At the DFT (PBEsol) level, AuAg4CuSn4 [Pm, No. 6] (+2% biaxial strain in the (001) plane) shows a V/N of 20.9 Å3/atom.

According to r²SCAN+rVV10, CdHgSTe [Pmm2] has a V/N of 29.6 Å3/atom.